Simulation summary

At the r2SCAN+rVV10 level, K2Pb3(CO3)3F2 (space group P63/mmc, #194) shows a rigidity modulus of 22.1 GPa, a Young's modulus E of 58.6 GPa, a Poisson ratio (ν) of 0.32, a density of 5.51 g/cm^3, a bulk modulus of elasticity of 53.7 GPa and an elastic anisotropy index Aᵁ of 0.71.

At the DFT-r2SCAN level, La5Cu2Ge (space group I4/mcm, #140) shows a rigidity modulus of 16.1 GPa, a Young's modulus E of 43.1 GPa, a Poisson ratio (ν) of 0.34, a density of 6.70 g/cm^3, a bulk modulus of elasticity of 44.5 GPa and an elastic anisotropy index Aᵁ of 0.05.

According to DFT-r2SCAN, CuGa2Se4 (space group I-42m) has a rigidity modulus of 20.7 GPa, a Young's modulus E of 53.8 GPa, a Poisson ratio (ν) of 0.30, a density of 5.27 g/cm^3, a bulk modulus of elasticity of 43.9 GPa and an elastic anisotropy index Aᵁ of 1.1.

According to r2SCAN+U, Rb3V3O8 (space group P-3m1, #164) has a rigidity modulus of 28.8 GPa, a Young's modulus E of 74.6 GPa, a Poisson ratio (ν) of 0.30, a density of 4.04 g/cm^3, a bulk modulus of elasticity of 56.7 GPa and an elastic anisotropy index Aᵁ of 1.5.